First-principles data

trigonal F6MnZn [P-31c] / r2SCAN+U / E_hull: 8 meV atom⁻¹ / crystal density: 4.27 g/cm3
orthorhombic CoCuNi14 [Amm2] / r²SCAN / shortest Ni–Ni bond length: 2.45 Å / Co–Ni nearest-neighbor distance: 2.46 Å / Ni–Cu nearest-neighbor distance: 2.46 Å
tetragonal Ag3Al4Ba2Mg [P-4m2] / r²SCAN / Ba 5d contribution to N(E_F) in states per eV per Ba atom: 0.81 / Ag 4d contribution to N(E_F) in states per eV per Ag atom: 0.069 / Al 3p contribution to N(E_F) in states per eV per Al atom: 0.93
orthorhombic Co2Pd3Pt3 [Fmmm] / EAM (force field) / cell volume per atom: 13.9 Å3/atom
Ba2ZrPdO6 [Fm-3m] / TASK (remark: doubtful) / hole eff. mass (directional harmonic avg.): 2.355 m_e
SrMgCu [P4/nmm] / rev-vdW-DF2 / density of states N(E) averaged over approximately E_F ± 0.2 eV: 0.668 states/eV per atom
monoclinic BiMgO5V [P2_1/c], H at an interstitial site / r2SCAN with HSE06 band edges / no. of unpaired e⁻ (charge +1): 0.00 / no. of unpaired e⁻ (charge 0): 1 / no. of unpaired e⁻ (charge -1): 0.00
tetragonal GaMnNi2 [P4/mmm] / r²SCAN (remark: not the ground state) / density of states N(E) averaged over approximately E_F ± 0.4 eV: 0.480 states/eV per atom / maximum site-projected spin moment: 3.738 Bohr magnetons; vs expt.: GaMnNi2 (L2_1 austenite, Fm-3m): ordered moment 3.84 μB (for Mn, neutron diffraction)
monoclinic Cu2HfSe3 [C2/m], interstitial Hf / r2SCAN with HSE06 band edges / charge-state transition level (4+/3+) referenced to the VBM: 0.72 eV / charge-state transition level (4+/3+) under the CBM: 0.55 eV
orthorhombic silver aluminum sulfide [Pna2_1] / r²SCAN (remark: without LO-TO splitting) / top zone-centre optical mode: 462 cm-1
monoclinic K2Pt2Sn [C2/c], neutral missing Sn atom, μ_Sn at the Sn-rich limit / r2SCAN+rVV10 / formation energy E_f: 2.83 eV
F-43m AlAs(110) on C2/m Al2O3(100), fit 2 / r2SCAN+rVV10 / work of separation: 0.306 J/m^2 / smallest cross-interface atomic separation: 1.91 Å / interface dipole: 1.08 eV